CuCoSe6 (P-1); r2SCAN; ωp: 1.07 eV; √⟨v_F²⟩: 3.01 ×10⁵ m/s; product of electrical resistivity ρ and carrier mean free path λ: 138 ×10⁻¹⁶ Ω m²; minimum plasma energy ħω_p: 0.42 eV; maximum plasma frequency: 1.59 eV; figure of merit ρλ along the optimal transport axis: 66.2 ×10⁻¹⁶ Ω m²
tetragonal ZnSiAs2(110) covered by tetragonal BaTiO3(110); r2SCAN+rVV10; work of separation: 1.35 J m-2; d_min (film–substrate): 1.69 Å; interfacial dipole: -1.69 eV
CsAg2YBr6 (R3, rhombohedral); r2SCAN+rVV10 shifted to the HSE06 gap; index of refraction at 589 nm for light polarized perpendicular to the c-axis: 1.99; c-axis refractive index at 589 nm: 2.00
RbPt(SO4)2 (P-1, triclinic), at 300 K; r2SCAN; median free path of the heat carriers: 6.1 nm; median group velocity of heat-carrying phonons: 1.7 km/s; median τph (heat carriers): 3.8 ps
EuLu2O4 (Pnma, orthorhombic); r2SCAN; modulus of rigidity: 75.8 GPa; Young's modulus of elasticity: 192 GPa; Poisson's ratio ν: 0.26; mass density: 9.77 g/cm3; modulus of hydrostatic compression: 133 GPa; Ranganathan–Ostoja-Starzewski anisotropy index: 0.16
Y3TiO5(OH)3 (P21/m); r2SCAN; H 1s orbital occupancy per atom: 0.3; barycentre of the filled part of the H 1s band referenced to the valence band edge Ev: -5.23 eV
Nb2RhPd (P4/mmm, tetragonal); r2SCAN; incompressibility: 218 GPa
C4H10CdN6OS2 (P2/c, monoclinic); r2SCAN+rVV10; dE_g/dP: -184 meV/GPa; computed bandgap volume deformation potential αV: 2.92 eV; computed aV (lowest direct gap): 2.46 eV; modulus of hydrostatic compression: 15.9 GPa